Simulation summary

## Hf₂Ti₂N₃ (C2/m), (311̄) surface
RPBE results
adsorption energy of CO by RPBE: -1.639 eV